Computed values

At the PBE+U level, Eu2Ir3Ga9 (space group Cmcm, No. 63) shows a net magnetic moment of 0.00 μB per formula unit.

According to DFT-r2SCAN, BaNb2O4 (space group Cmm2, No. 35) has a net moment per formula unit of 0.00 μB.

According to r2SCAN+rVV10, Cu3AsP (space group R-3m) has a total spin moment of 0.00 μB/formula unit.

At the DFT-r2SCAN level, MnPt2Cu (space group P4/mmm, No. 123) shows a magnetic moment of 0.00 μB/formula unit.

At the DFT-r2SCAN level, ScCo4Cu (space group F-43m, No. 216) shows a total magnetic moment of 5.97 μB per formula unit.

At the r2SCAN+rVV10 level, Ba2PdI2 (space group P-3m1) shows a total magnetic moment of 0.00 μB/formula unit.

At the DFT-r2SCAN level, Mo2B (space group I4/m) shows a magnetic moment of 0.00 μB per formula unit.

At the rev-vdW-DF2+U level, TiCr3S6 (space group R3, No. 146) (remark: doubtful; another spin order may be lower) shows a net magnetic moment of 1.99 μB per formula unit.

At the PBEsol+SOC level, Fe5Ni (space group C2/m, No. 12) (remark: not the ground state) shows a total spin moment per formula unit of 2.47 μB.

According to DFT (LDA), Cr2Se3 (space group R-3, No. 148) has a magnetic moment of 0.01 μB per formula unit.

At the DFT-r2SCAN level, Cs2SnI2Br4 (space group I4/mmm, No. 139) shows a magnetic moment of 0.00 μB per formula unit.

At the DFT-r2SCAN level, Na2Ca2Nb6W3Te3O36 (space group P-3m1, No. 164) shows a total spin moment per formula unit of 0.00 μB.